Calculated properties

crystal & symmetry & case & expt. & functional & calculated band gap [eV] \\
\hline
La$_3$AgAu$_3$ & #44 & - & - & DFT (r2SCAN) & 0.00 \\
Y$_2$GaAl$_5$ & #139 & - & - & DFT (r2SCAN) & 0.00 \\
GaSiAsSe & #187 & - & - & r2SCAN+D4 & 0.99 \\
SrTiPt2Sn & I-4m2 & - & - & DFT-PBEsol & 0.00 \\
Sb$_2$Se$_2$Te & #166 & uniaxial strain ε = -2% along [0001] & - & DFT (LDA) & 0.00 \\
VSn2S2Se4 & Cm & - & - & TM & 0.00 \\
La$_2$Cr$_3$O$_{12}$ & #70 & - & - & hybrid DFT (HSE06) & 3.60 \\
tetrasodium silicate (Na$_4$SiO$_4$) & #114 & - & - & hybrid DFT (HSE06) & 5.10 \\
Nb$_2$V$_3$Mo$_2$(0001) & #166 & 18.7 Å thin film & - & DFT-PBEsol & 0.00 \\
W2MoS6 & Cm & +1.2% biaxial strain in the (001) plane & - & r2SCAN+D3(BJ) & 1.08 \\
ThSi2-type YSi2 & I41/amd & +1.2% biaxial strain in the (001) plane & unstrained YSi2 (phase not stated): band gap 0 eV (metallic, no gap) & hybrid DFT (HSE06) & 0.00 \\
GaB$_4$Sb$_3$P$_2$ & #160 & - & - & vdW-DF2 & 0.00 \\
Na$_2$GaAlSe$_4$ & #121 & - & - & hybrid DFT (HSE06) & 3.02 \\
TiTa$_2$NbO$_8$ & #21 & - & - & AM05 & 0.00 \\
IrAu$_2$Zn$_5$(100) & #139 & 8.0 Å thin film & - & hybrid DFT (HSE06) & 0.00 \\
La$_3$NbO$_7$ & #62 & - & La3NbO7 (phase not stated): band gap 3.9 eV (powder) & hybrid DFT (HSE06) & 4.48 \\
Cd$_5$GeAs$_2$S$_4$ & #115 & - & - & DFT (r2SCAN) & 0.00 \\
AuGa26As27 & F-43m & - & - & hybrid DFT (HSE06) & 0.00 \\
tetragonal bismuth iron oxide & - & - & - & r2SCAN+U & 2.10 \\
Lu$_2$GeMoO$_8$ & #82 & - & - & DFT (r2SCAN) & 2.75 \\
Li$_2$Se$_2$O$_7$ & #2 & - & - & GW (G₀W₀@r2SCAN) & 7.35 \\
ScVB$_4$(11$\bar{2}$0) & #191 & 9.1 Å thin film & - & DFT (r2SCAN) & 0.00 \\
CuCr$_2$O$_4$H & #187 & - & - & r2SCAN+U & 2.30 \\
strontium metatantalate (SrTa$_2$O$_6$) & #12 & - & SrTa2O6 (orthorhombic, Pnma): band gap 4.4 eV & hybrid DFT (HSE06) & 5.80 \\